Q: What does GGA-PBEsol give for ScPtCu in No. 63?
A: The unit cell volume (Z = 4) is 192.4 Å³ and the volume per atom is 16.03 Å³.

Q: What does r2SCAN+D3(BJ) give for ordered Hf₀.₅Zr₀.₂₅Ti₀.₂₅Te₂ in No. 12?
A: The cell volume is 717.9 Å³, the number of atoms in the cell is 24 and the volume per atom is 29.91 Å³.

Q: What does HSE06+D3 give for SrSeS in No. 46?
A: The volume of the conventional unit cell (12 atoms) is 293.5 Å³.

Task: estimate the HSE result for La3AuZn2 in P4/mmm.
Answer: unit cell volume (6 atoms) 162.7 Å³

Q: What does rev-vdW-DF2 give for TaMoSe₄ in No. 8?
A: The unit-cell volume is 252.3 Å³ and the number of atoms in the cell is 12.

Q: What does GGA-PBEsol give for TaNbW₂O₈ in No. 35?
A: The unit cell volume is 273.7 Å³ and the number of formula units Z is 2.

Q: What does r2SCAN+rVV10 give for C₉H₁₂OS₅ in No. 2?
A: The unit cell volume is 586.4 Å³, the number of atoms in the cell is 54 and the volume per atom is 10.86 Å³.

Q: What does SevenNet-0 (machine-learned potential) give for Ca₂CuAu in No. 65?
A: The unit cell volume is 186.1 Å³, the number of formula units Z is 2 and the volume per atom is 23.26 Å³.

Task: estimate the SevenNet-l3i5 (machine-learned potential) result for ordered Mg₀.₅Zn₀.₅O in No. 65.
Answer: cell volume V (16 atoms) 206.1 Å³ and volume per atom 12.88 Å³

Task: estimate the r2SCAN+rVV10 result for CsKI₂ in No. 166.
Answer: unit cell volume (hexagonal axes) 591.7 Å³ and number of formula units Z 3

Task: estimate the BLYP result for Al₂B₂P₃As in No. 156.
Answer: unit cell volume (Z = 1) 139.4 Å³

Task: estimate the DFT-LDA result for ordered In₀.₅Al₀.₅P in No. 160.
Answer: unit-cell volume (hexagonal axes, 24 atoms) 535.5 Å³ and volume per atom 22.31 Å³

Q: What does r²SCAN give for UZrS3 in Pnma?
A: The unit cell volume (Z = 4) is 407.0 Å³.

Task: estimate the PBE+U result for Cs2V2Sb2O7 in P-3m1.
Answer: volume of the unit cell 292.8 Å³, number of atoms in the cell 13 and volume per atom 22.52 Å³

Task: estimate the r²SCAN result for Ba8Sn4S15 in Pca21.
Answer: unit cell volume 6370 Å³ and number of atoms in the cell 216

Q: What does r2SCAN+U give for NiTiSiO₅ in No. 62?
A: The unit cell volume (Z = 4) is 354.2 Å³.

Q: What does r²SCAN give for Mg3RhIr2Ga3 in P-62m?
A: The cell volume is 139.1 Å³, the number of atoms in the cell is 9 and the volume per atom is 15.46 Å³.

Q: What does rev-vdW-DF2 give for H4B2O4 in P21/c?
A: The unit cell volume (Z = 4) is 352.4 Å³.

Task: estimate the Stillinger-Weber (force field) result for ordered Cd₀.₇₅Zn₀.₂₅Se₀.₂₅Te₀.₇₅ in No. 160.
Answer: unit cell volume (hexagonal axes, 24 atoms) 742.3 Å³ and volume per atom 30.93 Å³

Task: estimate the PET-OMAD-S (machine-learned potential) result for MgTaRuIr in No. 216.
Answer: unit cell volume 239.1 Å³ and number of formula units Z 4

Task: estimate the GGA-PBEsol result for LaCoNiP₂ in No. 119.
Answer: volume of the unit cell 154.9 Å³ and number of atoms in the cell 10

Task: estimate the r2SCAN+U result for BiNi₂BP₂O₁₀ in No. 11.
Answer: unit cell volume 344.3 Å³, number of atoms in the cell 32 and volume per atom 10.76 Å³

Q: What does CHGNet 0.3.0 (machine-learned potential) give for CuFeOSe in No. 156 (remark: not the ground state)?
A: The unit cell volume (4 atoms) is 66.00 Å³.

Task: estimate the GGA-PBEsol result for TaNb₃N₄ in No. 25.
Answer: unit cell volume 85.67 Å³ and number of formula units Z 1